Computed values

tetragonal MoGe (space group P4/nmm); DFT-PBEsol; lowest zone-centre optic mode frequency (negative when imaginary) 164.8 cm-1; average linear thermal expansion coefficient at room temperature 7.895 ppm/K; Grüneisen constant γ at room temperature 1.831; C_p at room temperature 47.44 J/(mol K); entropy (298.15 K) 57.92 J/(mol K)
AuCu3-type YTl3 (space group Pm-3m); DFT-PBEsol; lowest zone-centre optic mode frequency (negative when imaginary) 60.15 cm-1; average linear thermal expansion coefficient at room temperature 19.99 ppm/K; Grüneisen constant γ at room temperature 2.120; C_p at room temperature 103.72 J/(mol K); entropy (298.15 K) 210.68 J/(mol K)
monoclinic In2Sc2GaN5 (space group C2/m); DFT-r2SCAN; lowest zone-centre optic mode frequency (negative when imaginary) 117.1 cm-1; average linear thermal expansion coefficient at room temperature 10.51 ppm/K; Grüneisen constant γ at room temperature 2.208; C_p at room temperature 204.5 J/(mol K); entropy (298.15 K) 205.2 J/(mol K)
cubic In2RhPd (space group Fm-3m); DFT-r2SCAN; lowest zone-centre optic mode frequency (negative when imaginary) 104.3 cm-1; average linear thermal expansion coefficient at room temperature 15.09 ppm/K; Grüneisen constant γ at room temperature 2.878; C_p at room temperature 102.12 J/(mol K); entropy (298.15 K) 167.88 J/(mol K)
orthorhombic IrRh2 (space group Immm); DFT-r2SCAN; lowest zone-centre optic mode frequency (negative when imaginary) 138.9 cm-1; average linear thermal expansion coefficient at room temperature 7.405 ppm/K; Grüneisen constant γ at room temperature 2.410; C_p at room temperature 74.25 J/(mol K); entropy (298.15 K) 98.07 J/(mol K)
orthorhombic PtSrO3 (space group Cmcm); DFT-r2SCAN; lowest zone-centre optic mode frequency (negative when imaginary) 106.8 cm-1; average linear thermal expansion coefficient at room temperature 6.875 ppm/K; Grüneisen constant γ at room temperature 1.292; C_p at room temperature 97.70 J/(mol K); entropy (298.15 K) 99.70 J/(mol K)
tetragonal Al4PAs2Sb (space group P-4m2); DFT-PBEsol; lowest zone-centre optic mode frequency (negative when imaginary) 61.97 cm-1; average linear thermal expansion coefficient at room temperature 3.790 ppm/K; Grüneisen constant γ at room temperature 0.515; C_p at room temperature 176.16 J/(mol K); entropy (298.15 K) 220.88 J/(mol K)
CaAuP (space group P63/mmc); PET-OMAD-S (machine-learned potential); lowest zone-centre optic mode frequency (negative when imaginary) 58.69 cm-1; average linear thermal expansion coefficient at room temperature 17.05 ppm/K; CTE perpendicular to c at room temperature 11.71 ppm/K; linear expansion coefficient α_∥c at room temperature 27.73 ppm/K; Grüneisen constant γ at room temperature 1.778; C_p at room temperature 72.27 J/(mol K)
tetragonal GaCuMg2Te4 (space group I-42m); DFT-r2SCAN; lowest zone-centre optic mode frequency (negative when imaginary) 54.14 cm-1; average linear thermal expansion coefficient at room temperature 7.540 ppm/K; Grüneisen constant γ at room temperature 0.783; C_p at room temperature 190.72 J/(mol K); entropy (298.15 K) 315.60 J/(mol K)
monoclinic ordered Ga0.5Al0.5As (space group P2/m); DFT-r2SCAN; lowest zone-centre optic mode frequency (negative when imaginary) 52.25 cm-1; average linear thermal expansion coefficient at room temperature 5.957 ppm/K; Grüneisen constant γ at room temperature 0.752; C_p at room temperature 45.58 J/(mol K); entropy (298.15 K) 59.78 J/(mol K)
cubic ordered Mg0.5Zn0.5Cu (space group Fm-3m); DFT-PBEsol; lowest zone-centre optic mode frequency (negative when imaginary) 125.8 cm-1; average linear thermal expansion coefficient at room temperature 21.40 ppm/K; Grüneisen constant γ at room temperature 2.271; C_p at room temperature 49.28 J/(mol K); entropy (298.15 K) 70.42 J/(mol K)
tetragonal WCdBa2O6 (space group I4/m); DFT-r2SCAN; lowest zone-centre optic mode frequency (negative when imaginary) 38.37 cm-1; average linear thermal expansion coefficient at room temperature 9.976 ppm/K; Grüneisen constant γ at room temperature 1.708; C_p at room temperature 209.4 J/(mol K); entropy (298.15 K) 266.6 J/(mol K)